HSE06+SOC predicts that n-type carriers in AgAlTeSe [Cc] has a S (900 K, doping 1e+18 cm⁻³) of -401 μV/K, a S (900 K, doping 1e+19 cm⁻³) of -212 μV/K and a S (900 K, doping 1e+20 cm⁻³) of -78 μV/K. r2SCAN gives Zr3Al4C6(10-17) surface [R-3m] (Al-terminated, with C and C beneath) an E_vac − EF of 4.0 eV. LDA predicts that Rb2TeO4 [I-42m] (remark: without LO-TO splitting) has a highest phonon wavenumber at q = 0 (without LO–TO splitting) of 787 cm-1. r2SCAN predicts that CaZr4S8 [C2/m] has a calculated band gap Eg of 0.0 eV. r2SCAN gives MgZnS2 [Cm] (remark: signs depend on the cell's orientation) a second-order NLO tensor element d31 of -2.57 pm/V, a second-order NLO tensor element d11 of -2.37 pm/V, a second-order NLO tensor element d12 of 2.25 pm/V, a second-order NLO tensor element d33 of 0.87 pm/V, a second-order NLO tensor element d32 of 0.74 pm/V and a second-order NLO tensor element d13 of -0.21 pm/V. r2SCAN-L predicts that Cu2In3 [P-3m1] has a density of states within about 0.2 eV of the Fermi energy of 0.373 states/eV per atom. r2SCAN gives the Vac_Y⁰ defect (site 2 of 2) in Y8InSn5 [I-4] (cell size N_atoms = 28) a density of states within about 0.4 eV of the Fermi energy of 0.581 states/eV per atom. r2SCAN gives the inner-shell 2p electrons of Ni atoms in CdI2-type NiO2 (reference: NiAl, in space group 221) an electron binding energy with the valence band edge Ev taken as zero of 854.54 eV, a core-level shift of 1.74 eV, an initial-state term of the binding energy shift ΔEB of 1.20 eV and a final-state part of the XPS binding energy shift of 0.53 eV. LDA gives CdGeIn4O8 [R3m] (remark: doubtful: the gap is so narrow that the bands may be inverted) a harmonic mean of the directional hole effective masses of 1.485 m0. PBEsol predicts that L10 NiPd [P4/mmm] has a V/N of 13 Å3/atom. PBEsol gives Sc2HfC2 [Immm] a ΘD (elastic) of 525.8 K. r2SCAN+rVV10 predicts that Sr4AsPBr2 [P2/m] has a splitting of the top two valence bands of 0.01 eV. r2SCAN+U predicts that MgCoO3 [Fddd] has a maximum on-site magnetic moment of 0.95 μB, a magnetization of 0.00 T and an energy of the lowest non-ferromagnetic order relative to the ferromagnetic state of -7 meV per magnetic atom. r2SCAN+U predicts that CuCr2PuO8 [Cmmm] has an optical absorption per unit volume of a small spherical particle in water between 400 and 700 nm of 13 μm²/μm³ and an optical absorption per unit volume of a small spherical particle in water between 700 and 1350 nm of 7.3 μm²/μm³. r2SCAN with HSE06 band edges gives the Fe_Au defect in Au2O3 [Fdd2] an unpaired-spin count for q = +1 of 4 and an unpaired-spin count for q = 0 of 5. r2SCAN with HSE06 band edges gives the Sb_Ge defect in BaCu6Ge2S8 [Pbcm] (4c site (0.01, 0.25, 0)) an E(+1/0) - E_VBM of 1.03 eV, an E_CBM - E(+1/0) of 1.06 eV, an E(0/-1) - E_VBM of 1.10 eV and an E_CBM - E(0/-1) of 0.99 eV. LDA gives V5Cr4Ni(101) surface [P4/mmm] (11.3 Å thick film) a calculated band gap Eg of 0.0 eV. r2SCAN and HSE06 predicts that RbEu(SO4)2 [C2/c] has a highest polar longitudinal optical phonon frequency of 1230 cm-1. PBE+D3 gives half-Heusler ZrNiSn [F-43m] a bulk modulus K of 132 GPa. r2SCAN predicts that AgZnPS4 [I-4] has a F_vib including zero-point energy at 50 K of 43 meV atom⁻¹, a F_vib including zero-point energy at 100 K of 39 meV atom⁻¹, a F_vib including zero-point energy at 200 K of 21 meV atom⁻¹, a F_vib including zero-point energy at 298 K of -6 meV atom⁻¹, a F_vib including zero-point energy at 600 K of -129 meV atom⁻¹ and a F_vib including zero-point energy at 1000 K of -351 meV atom⁻¹. r2SCAN predicts that Ca3Cu4Zn4 [Immm] (spin-orbit: if heavy) has a r2SCAN logarithmically averaged phonon energy ħω_log, with the spin-orbit coupling correction if any of 10.5 meV and a λ⟨ω²⟩ of 69.2 meV². r2SCAN gives Cr3RhIr4 [I4/mmm] an E_f of -0.2 eV/atom. r2SCAN gives Ca2Ir4Ge3Sb [P-4m2] an E_f of -0.6 eV/atom. r2SCAN predicts that Cd4TeSe3 [Pm-3m] has a density of states within about 0.2 eV of the Fermi energy of 0.219 states/eV per atom.